According to r2SCAN+U, inverse spinel NiAl2O4 [Imma] has a ⟨μ_spin(Ni)⟩ including induced moments of 2 μB.

At the r2SCAN+U level, calcium manganese hafnium oxide (Ca2MnHfO6) [P21/c] shows a ⟨μ_spin(Mn)⟩ including induced moments of 3 μB.

According to r2SCAN, molybdenum chromium phosphide (MoCrP) [Pnma] has a ⟨μ_spin(Cr)⟩ including induced moments of 1.89 μB.

At the r2SCAN level, A-site-ordered perovskite YCu3Mn4O12 [Im-3] shows a ⟨μ_spin(Mn)⟩ including induced moments of 2.49 μB.